DFT results

Q: What does r²SCAN + spin-orbit coupling give for HfV2 in I4122?
A: The orbital moments (spins along c, V) is -0.031 μB and the orbital moments (spins along a, V) is -0.038 μB.

Task: estimate the r²SCAN + spin-orbit coupling result for AuFeNi$_6$ in P4/mmm.
Answer: orbital moments (spins along c, Au) 0.038 μB and orbital moments (spins along a, Au) 0.024 μB

Q: What does r²SCAN + spin-orbit coupling give for AgCoCr$_4$Se$_8$ in F$\bar{4}$3m?
A: The orbital moments (spins along a, Ag) is 0.005 μB, the orbital moments (spins along a, Co) is 0.113 μB and the orbital moments (spins along a, Cr) is -0.008 μB.

Q: What does r²SCAN + spin-orbit coupling give for Ga$_2$PdRh$_4$Sc in P4/mmm?
A: The orbital moments (spins along a, Pd) is 0.033 μB.

Q: What does r²SCAN + spin-orbit coupling give for BMn$_2$Rh$_6$ in Fm$\bar{3}$m?
A: The orbital moments (spins along a, Rh) is -0.007 μB.

Task: estimate the r²SCAN + spin-orbit coupling result for Ta2VO6 in P-31m.
Answer: orbital moments (spins along c, V) -0.044 μB and orbital moments (spins along [1 −1 0], V) -0.035 μB

Q: What does r²SCAN + spin-orbit coupling give for CrMoO$_6$W in P$\bar{3}$1c?
A: The orbital moments (spins along c, Cr) is -0.017 μB, the orbital moments (spins along c, W) is -0.035 μB, the orbital moments (spins along c, Mo) is -0.076 μB, the orbital moments (spins along [1 −1 0], Cr) is -0.025 μB and the orbital moments (spins along [1 −1 0], Mo) is -0.073 μB.

Q: What does r²SCAN + spin-orbit coupling give for FeGa$_2$Hf$_3$Ta$_3$ in P$\bar{6}$2m?
A: The orbital moments (spins along a, Fe) is 0.021 μB.

Q: What does r²SCAN + spin-orbit coupling give for MnCo3N in Pm-3m?
A: The orbital moments (spins along a, Mn) is 0.010 μB, the orbital moments (spins along a, Co) is 0.028 μB and the orbital moments (spins along a, N) is 0.003 μB.

Task: estimate the r²SCAN + spin-orbit coupling result for Co$_2$CuMnN in P4/mmm.
Answer: orbital moments (spins along c, Cu) 0.009 μB, orbital moments (spins along c, N) 0.003 μB and orbital moments (spins along a, Co) 0.070 μB

Q: What does r²SCAN + spin-orbit coupling give for Mn3Ru in Immm?
A: The orbital moments (spins along c, Ru) is -0.012 μB.

Task: estimate the r²SCAN + spin-orbit coupling result for BaAcCrO4 in I4mm.
Answer: orbital moments (spins along [1 −1 0], Cr) -0.025 μB

Task: estimate the r²SCAN + spin-orbit coupling result for MnSe$_6$Ta$_2$ in C2/m.
Answer: orbital moments (spins along b, Ta) -0.022 μB

Task: estimate the r²SCAN + spin-orbit coupling result for NiRh$_6$W in C2/m.
Answer: orbital moments (spins along b, W) -0.003 μB

Task: estimate the r²SCAN + spin-orbit coupling result for Cs2CrCl2F4 in I4/mmm.
Answer: orbital moments (spins along c, Cr) -0.004 μB and orbital moments (spins along a, Cr) -0.035 μB

Q: What does r²SCAN + spin-orbit coupling give for Rh2VSn in I4/mmm?
A: The orbital moments (spins along c, V) is -0.018 μB and the orbital moments (spins along a, V) is -0.003 μB.